Calculated properties

When a (010) slab of orthorhombic tin osmium oxide Sn4Os3O14 [Cmmm] is calculated with learned potential, on a structure that it relaxed and DFT didn't, the MLIP adsorption energy of O (MLIP-relaxed structure, no DFT relaxation) is 0.36 eV, the MLIP adsorption energy of Cl (MLIP-relaxed structure, no DFT relaxation) is -1.38 eV and the MLIP-predicted adsorption energy difference (O minus Cl) at the MLIP-optimized geometry without DFT reoptimization is 1.74 eV.